Formula, Space group, Functional, Result
Ti2Zr3WC3 (titanium zirconium tungsten carbide), P3m1, DFT-r2SCAN, conventional cell volume 136.0 Å³; number of formula units Z 1; volume per atom 15.11 Å³
InCr2Se4, Fd-3m, DFT-r2SCAN, unit-cell volume 1304 Å³; number of atoms in the cell 56; volume per atom 23.28 Å³
ScAl3N4 (scandium aluminum nitride), Cmmm, DFT-r2SCAN, cell volume V 145.1 Å³; number of formula units Z 2
MgCd2ZnTe4, Amm2, DFT-PBE, volume of the conventional unit cell 544.5 Å³; number of atoms in the cell 16; volume per atom 34.03 Å³
ThVH4 (thorium vanadium hydride), I4_1/amd, DFT-r2SCAN, unit cell volume 243.8 Å³; number of formula units Z 4
CsRbW4O12 (cesium rubidium tungsten oxide), F-43m, PET-MAD-S 1.6 (machine-learned potential), volume of the unit cell 1095 Å³; number of formula units Z 4
CuNbF8 (copper niobium fluoride), P2_1, r²SCAN+rVV10, volume of the unit cell (Z = 2) 258.0 Å³
monoclinic Ga2S3, Cc, BEEF-vdW, volume of the conventional unit cell 463.0 Å³; number of formula units Z 4; volume per atom 23.15 Å³